Calculated properties

LDA predicts that niobium-germanium (Nb3Ge) (Pm-3m) has a unit cell volume (4 atoms) of 65.29 Å³ and a volume per atom of 16.32 Å³.
MACE-MPA-0 (machine-learned potential) gives SrSb2HfO6 (R3) a unit-cell volume (hexagonal axes, Z = 3) of 534.6 Å³ and a volume per atom of 17.82 Å³.